{"formula": "intermetallic CaAg5Al2", "sg": "#71", "xc": "r2SCAN meta-GGA", "hull distance [meV per atom]": 99, "E_coh [eV per atom]": 3.06, "Fermi-level density of states [per eV per atom]": 0.38, "bare electronic specific heat coefficient γ [mJ/(mol K²)]": 7.28, "ρ [g/cm³]": 6.70}
{"formula": "Y6WO12 (yttrium tungsten oxide)", "sg": "#148", "xc": "r2SCAN meta-GGA", "isochoric heat capacity CV at T = 50 K [J/(mol K)]": 53, "isochoric heat capacity CV at T = 100 K [J/(mol K)]": 154, "isochoric heat capacity CV at T = 200 K [J/(mol K)]": 300, "isochoric heat capacity CV at T = 298 K [J/(mol K)]": 372, "isochoric heat capacity CV at T = 600 K [J/(mol K)]": 443, "isochoric heat capacity CV at T = 1000 K [J/(mol K)]": 462}
{"formula": "NiPd4Se8 (nickel palladium selenide)", "sg": "#166", "xc": "r2SCAN meta-GGA", "hull distance [meV per atom]": 67, "E_coh [eV per atom]": 3.45, "Fermi-level density of states [per eV per atom]": 0.22, "bare electronic specific heat coefficient γ [mJ/(mol K²)]": 6.9, "ρ [g/cm³]": 6.71}
{"formula": "RhPtSb (rhodium platinum antimonide)", "sg": "#216", "xc": "r2SCAN meta-GGA", "hull distance [meV per atom]": 68, "E_coh [eV per atom]": 4.86, "Fermi-level density of states [per eV per atom]": 0.83, "bare electronic specific heat coefficient γ [mJ/(mol K²)]": 5.85, "ρ [g/cm³]": 12.46, "formation energy with SOC [eV per atom]": -0.270}